Computed values

- NbTc4Si3 (I4/mcm, no. 140): DFT (r2SCAN) volume of the unit cell 439.7 Å³, number of atoms in the cell 32
- Cu2CdSnSe3Te (Cm): BEEF-vdW volume of the unit cell (Z = 2) 440.9 Å³
- Na7MgScGe4Se12 (P2, no. 3): DFT (r2SCAN) volume of the unit cell (Z = 1) 618.5 Å³, volume per atom 24.74 Å³
- enargite-type copper selenophosphate: DFT (r2SCAN) volume of the unit cell (16 atoms) 326.4 Å³
- C14 TiZn2 (P63/mmc): DFT-PBE volume of the unit cell 181.4 Å³, number of atoms in the cell 12
- Nb3Cr (C2/m, no. 12): DFT-PBEsol volume of the unit cell 127.8 Å³, number of formula units Z 2
- Rb2FeI2Br2 (P21212, no. 18): r2SCAN+U volume of the unit cell (14 atoms) 693.7 Å³
- Zn16Ga7BO16N8 (Pm, no. 6): B3LYP volume of the unit cell (48 atoms) 565.4 Å³
- GeBiSb3Te7 (P3m1): rev-vdW-DF2 volume of the unit cell 384.8 Å³, number of atoms in the cell 12
- NiSn2 (Pnma, no. 62): r2SCAN+rVV10 volume of the unit cell (Z = 4) 236.5 Å³
- ZrSnTe4 (P2/m, no. 10): rVV10 volume of the unit cell 198.9 Å³, number of formula units Z 1
- AgCuAl4 (P4/mcc, no. 124): hybrid DFT (HSE06) volume of the unit cell (Z = 2) 195.0 Å³